Calculated properties

| Crystal | Space group | Functional | Mean Bader charge (Be) [e] | Mean Bader charge (B) [e] | Mean Bader charge (O) [e] | Mean Bader charge (Se) [e] |
|---|---|---|---|---|---|---|
| Be4B6O12Se | I-43m | r2SCAN meta-GGA | 1.75 | 2.44 | -1.67 | -1.59 |